crystal & symmetry & method & result & measured \\
\hline
cubic I4 Si1 & Pa$\bar{3}$ & PBE+D3 & cell parameter a 11.789 Å & a = 11.99 Å (cubic, X-ray diffraction) \\
tetragonal Gd1 I1 O1 & P4/nmm & r2SCAN+rVV10 shifted to the HSE06 gap & index of refraction at 589 nm for light polarized perpendicular to the c-axis 2.20; real part of the refractive index for E ∥ c at 589 nm 2.09 & - \\